Simulation summary

formula  symmetry  case  theory  result
BaO₃Pt  Cmcm, no. 63  -  HSE  mass density 9.344 g/cm^3; average nearest-neighbor distance 2.158 angstrom; lattice parameter along the a axis 3.238 angstrom; lattice parameter b 10.86 angstrom; cell parameter along the c axis 7.691 angstrom; average distance d_avg from Ba to the 8 nearest atoms 2.687 angstrom
CrKP₂S₇  C2, no. 5  T = 300 K  r²SCAN  cubic anharmonic force as a percentage of the harmonic force at classical thermal displacements 17; four-phonon percentage of the total scattering rate of heat-carrying phonons 25; percentage contribution of tunneling to thermal conductivity 25
RbNa2Bi  Pmmn  interstitial H  the study of a defect in HSE06 (with r2SCAN+rVV10's lattice and size correction)  formation energy of interstitial H⁺ at the valence band maximum (HSE06, relative to H₂ gas) 0.76 eV
Nb₅Pt₂Ta  P4̄m2, no. 115  -  r²SCAN  G 92.1 GPa; E 242 GPa; ν 0.32; mass density 12.4 g/cm^3; inverse volume compressibility 220 GPa; universal anisotropy index A^U 0.66